Simulation summary

## RbOH (Cmc21)
r2SCAN results
bulk-to-shear modulus ratio: 2.01
longitudinal sound velocity v_L: 3.46 km/s
v_t: 1.90 km/s
average sound velocity: 2.11 km/s
θ_D: 251 K
minimum lattice thermal conductivity κ_min: 0.64 W/m-K

## Ca2TeSe (R-3m, rhombohedral)
r2SCAN+rVV10 results
bulk-to-shear modulus ratio: 1.48
longitudinal sound velocity v_L: 4.65 km/s
v_t: 2.77 km/s
average sound velocity: 3.07 km/s
θ_D: 298 K
minimum lattice thermal conductivity κ_min: 0.60 W/m-K

## V-Mo-Ru compound V2MoRu3 (P4/mmm, tetragonal)
r2SCAN results
remark: metallic, and in good metals electrons carry most of the heat
bulk-to-shear modulus ratio: 2.77
longitudinal sound velocity v_L: 6.29 km/s
v_t: 3.11 km/s
average sound velocity: 3.49 km/s
θ_D: 433 K
minimum lattice thermal conductivity κ_min: 1.2 W/m-K

## La4Au2N (I4/mmm)
r2SCAN results
remark: metallic, and in good metals electrons carry most of the heat
bulk-to-shear modulus ratio: 3.21
longitudinal sound velocity v_L: 3.47 km/s
v_t: 1.63 km/s
average sound velocity: 1.83 km/s
θ_D: 181 K
minimum lattice thermal conductivity κ_min: 0.41 W/m-K